First-principles data

TlAuCl3 (C2/m) was studied in r2SCAN+rVV10, where its V<sub>zz</sub>(Tl) equals -3.50 ×10²¹ V/m².
AuBa<sub>2</sub>Pt<sub>3</sub>Sb<sub>4</sub> (No. 115) was studied in r2SCAN+rVV10, where its V<sub>zz</sub>(Ba) equals -1.52 ×10²¹ V/m², its EFG asymmetry parameter η at the Ba site equals 0.34, its abs(C<sub>Q</sub>) for Ba equals 8.65 MHz and its highest nuclear quadrupole resonance frequency of barium equals 4.41 MHz.
Within r2SCAN+U, CaMn<sub>2</sub>O<sub>14</sub>P<sub>4</sub> (No. 1) is found to have a V<sub>zz</sub>(Ca) of -3.85 ×10²¹ V/m², an EFG asymmetry parameter η at the Ca site of 0.33, an abs(C<sub>Q</sub>) for Ca of 3.80 MHz and a highest nuclear quadrupole resonance frequency of calcium of 0.805 MHz.
Br<sub>4</sub>GaIn<sub>2</sub>K (No. 10) was studied in r2SCAN+rVV10, where its V<sub>zz</sub>(K) equals -0.21 ×10²¹ V/m², its EFG asymmetry parameter η at the K site equals 0.81, its abs(C<sub>Q</sub>) for K equals 0.304 MHz, its highest nuclear quadrupole resonance frequency of potassium equals 0.167 MHz, its V<sub>zz</sub>(Ga) equals 0.176 ×10²¹ V/m² and its EFG asymmetry parameter η at the Ga site equals 0.42.
Within r2SCAN+rVV10, STeZr (No. 160) is found to have a V<sub>zz</sub>(Zr) of -0.30 ×10²¹ V/m², an EFG asymmetry parameter η at the Zr site of 0.00, an abs(C<sub>Q</sub>) for Zr of 1.26 MHz, a highest nuclear quadrupole resonance frequency of zirconium of 0.378 MHz, a V<sub>zz</sub>(Te) of -9.74 ×10²¹ V/m² and an EFG asymmetry parameter η at the Te site of 0.00.
BaZnMn2F8 (P2/m) was studied in r2SCAN+U, where its V<sub>zz</sub>(Ba) equals 13.3 ×10²¹ V/m², its EFG asymmetry parameter η at the Ba site equals 0.58, its abs(C<sub>Q</sub>) for Ba equals 75.7 MHz, its highest nuclear quadrupole resonance frequency of barium equals 39.9 MHz, its V<sub>zz</sub>(Zn) equals 3.39 ×10²¹ V/m² and its EFG asymmetry parameter η at the Zn site equals 0.58.
Within r2SCAN+rVV10, BeI<sub>4</sub>NaTl (No. 11) is found to have a V<sub>zz</sub>(Be) of -0.032 ×10²¹ V/m², an EFG asymmetry parameter η at the Be site of 0.61, an abs(C<sub>Q</sub>) for Be of 0.040 MHz and a highest nuclear quadrupole resonance frequency of beryllium of 0.021 MHz.
Ca2MgPt3Si4 (P-4m2) was studied in r2SCAN, where its V<sub>zz</sub>(Ca) equals 1.35 ×10²¹ V/m², its EFG asymmetry parameter η at the Ca site equals 0.21, its abs(C<sub>Q</sub>) for Ca equals 1.33 MHz, its highest nuclear quadrupole resonance frequency of calcium equals 0.283 MHz, its V<sub>zz</sub>(Mg) equals -0.15 ×10²¹ V/m² and its EFG asymmetry parameter η at the Mg site equals 0.00.